RPBE+D3 predicts that Zn2SSe (P-4m2) has a cell volume V of 84.74 Å³, a number of atoms in the cell of 4 and a volume per atom of 21.18 Å³.
DFT (r2SCAN) gives CaCu4P2 (calcium copper phosphide) (P42/mnm) a cell volume of 198.4 Å³ and a number of formula units Z of 2.
SCAN gives vanadium monosulfide (P-6m2) a volume of the unit cell (2 atoms) of 26.08 Å³.
PBE+D3(BJ) predicts that ZrSn3S2Se6 (P3m1) has a cell volume V (12 atoms) of 295.2 Å³.
rigid-ion Morse (force field) predicts that Ca3Sc4O9 (calcium scandium oxide) (R3) has a conventional cell volume (hexagonal axes, 48 atoms) of 625.1 Å³.
PET-OMat-S (machine-learned potential) predicts that AgSn (R-3m) has a unit-cell volume (hexagonal axes) of 136.7 Å³ and a number of atoms in the cell of 6.
GFN1-xTB (tight binding) predicts that Al3GaNPAs2 (Cm) has a volume of the unit cell of 304.0 Å³, a number of atoms in the cell of 16 and a volume per atom of 19.00 Å³.
DFT (LDA) predicts that InB3N4 (Pmm2) (remark: doubtful: it relaxed to a cell whose proportions differ from the given one's by over 8%) has a unit cell volume of 83.69 Å³, a number of formula units Z of 1 and a volume per atom of 10.46 Å³.